Computed values

compound  theory  remark  result
film of scandium trialuminide (111) on gallium arsenate (0001)  r²SCAN+rVV10  this method failed a lab check: work of separation  interface separation energy 1.82 J/m^2
junction between MgS1−xSex (x = 0.875) and indium phosphide, (110) orientation, at the in-plane lattice constant of InP  HSE06 with spin–orbit coupling  -  valence band offset ΔEv (positive if lower in InP) -1.44 eV; computed bandgap of MgS0.125Se0.875 3.57 eV; computed bandgap of InP 1.38 eV